Sc6AlP2Se3 [C2/m]
functional: r²SCAN
energy above hull: 95 meV/atom
cohesive energy: 5.04 eV/atom
states at Fermi level: 0.32 per eV per atom
unenhanced Sommerfeld coefficient: 9.0 mJ/(mol K²)
density: 4.08 g/cm³

Ca3Ni3Ga8 [Immm]
functional: r²SCAN
energy above hull: 66 meV/atom
cohesive energy: 3.54 eV/atom
states at Fermi level: 0.35 per eV per atom
unenhanced Sommerfeld coefficient: 11.6 mJ/(mol K²)
density: 5.80 g/cm³

Bi2FeGaO6 [Pc]
functional: harmonic phonons (r²SCAN+U, with PBEsol+U's Born charges)
ratio of the lowest phonon gap's upper edge to its lower (1 if there is no gap) by r2SCAN+U: 1.19
zero-point energy by r2SCAN+U: 56.0 meV per atom
vibrational entropy at 298 K by r2SCAN+U: 235 J/(mol K)
harmonic heat capacity at 298 K by r2SCAN+U: 204 J/(mol K)

orthorhombic Y4BCl6 [Pbam]
functional: r²SCAN+rVV10
energy above hull: 0.0 meV/atom
cohesive energy: 5.02 eV/atom
states at Fermi level: 0.33 per eV per atom
unenhanced Sommerfeld coefficient: 8.6 mJ/(mol K²)
density: 3.12 g/cm³

tetragonal intermetallic NiNbAl2 [P4/mmm]
functional: r²SCAN
lowest optical phonon at the zone centre (negative if imaginary): 142.2 cm⁻¹
mean linear thermal expansion coefficient at 300 K: 9.890 10⁻⁶/K
mean Grüneisen parameter at 300 K: 1.812
heat capacity at constant pressure at 300 K: 92.08 J/(mol K)
entropy at 298.15 K: 106.52 J/(mol K)

monoclinic CuCoTe4 (copper cobalt telluride) [C2/m]
functional: r²SCAN
energy above hull: 41 meV/atom
cohesive energy: 3.02 eV/atom
states at Fermi level: 0.38 per eV per atom
unenhanced Sommerfeld coefficient: 5.40 mJ/(mol K²)
density: 7.41 g/cm³
formation energy with spin-orbit coupling: -0.069 eV/atom

orthorhombic ordered Sn0.5Ge0.5O2 [Cmmm]
functional: PET-OMAD-S (machine-learned potential)
lowest optical phonon at the zone centre (negative if imaginary): 97.92 cm⁻¹
mean linear thermal expansion coefficient at 300 K: 4.551 10⁻⁶/K
mean Grüneisen parameter at 300 K: 0.979
heat capacity at constant pressure at 300 K: 55.17 J/(mol K)
entropy at 298.15 K: 51.18 J/(mol K)

monoclinic Ta2ReSeS5 [Cm]
functional: r²SCAN+rVV10
energy above hull: 0.0 meV/atom
cohesive energy: 5.79 eV/atom
states at Fermi level: 0.36 per eV per atom
unenhanced Sommerfeld coefficient: 7.56 mJ/(mol K²)
density: 7.60 g/cm³
formation energy with spin-orbit coupling: -1.031 eV/atom

NbAu4 [I4/m]
functional: PBEsol+DMFT
electronic heat capacity coefficient γ: 15.185 mJ/(mol K²)

tetragonal intermetallic MoPt3 [P4/mmm]
functional: PBEsol+DMFT
electronic heat capacity coefficient γ: 8.024 mJ/(mol K²)

tetragonal Hg3Ni4Si (mercury nickel silicide) [P4/mmm], at 9 GPa
functional: PBEsol+DMFT
electronic heat capacity coefficient γ: 9.920 mJ/(mol K²)

Ir3Ga2B [Pmm2]
functional: r²SCAN
energy above hull: 18 meV/atom
cohesive energy: 5.92 eV/atom
states at Fermi level: 0.24 per eV per atom
unenhanced Sommerfeld coefficient: 3.42 mJ/(mol K²)
density: 15.23 g/cm³
formation energy with spin-orbit coupling: -0.354 eV/atom